Simulation summary

Ta3FePd [Cmme]
functional: r²SCAN
conventional cell volume: 646.7 Å³
number of formula units Z: 8
volume per atom: 16.17 Å³

MgMnB4 [Cmmm]
functional: r²SCAN
conventional cell volume (24 atoms): 208.8 Å³
volume per atom: 8.700 Å³